DFT results

PBEsol predicts that Ga3Al2As4Sb (space group Imm2) has a volume of the conventional unit cell of 477.8 Å³, a number of formula units Z of 2 and a volume per atom of 23.89 Å³.
r2SCAN predicts that Gd2MoO6 (space group I-42m) has a volume of the conventional unit cell of 265.7 Å³, a number of atoms in the cell of 18 and a volume per atom of 14.76 Å³.